DFT (r2SCAN) gives rhombohedral Mg-Pd-Sn compound Mg2Pd3Sn2 (space group R3m) a visible transmittance T_vis at a film thickness of 10 nm of 60 %, a width of the hyperbolic frequency range of 0.00 eV and an average interband contribution to Im(ε) in the 800–2500 nm range of 28.
DFT (r2SCAN) gives tetragonal BaRuZn2Ge (barium ruthenium zinc germanide) (space group P4/mmm) a visible transmittance T_vis at a film thickness of 10 nm of 34 %, a width of the hyperbolic frequency range of 0.00 eV and an average interband contribution to Im(ε) in the 800–2500 nm range of 2.6.
DFT (r2SCAN) gives T′-La2PdO4 (space group I4/mmm) a visible transmittance T_vis at a film thickness of 10 nm of 88 %, a width of the hyperbolic frequency range of 0.59 eV and an average interband contribution to Im(ε) in the 800–2500 nm range of 0.56.
DFT (r2SCAN) gives LaMg5P4 (space group P-3m1) a visible transmittance T_vis at a film thickness of 10 nm of 68 %, a width of the hyperbolic frequency range of 0.67 eV and an average interband contribution to Im(ε) in the 800–2500 nm range of 1.8.
DFT (r2SCAN) gives La2AgO4 (space group I4/mmm) a visible transmittance T_vis at a film thickness of 10 nm of 93 %, a width of the hyperbolic frequency range of 1.41 eV and an average interband contribution to Im(ε) in the 800–2500 nm range of 0.03.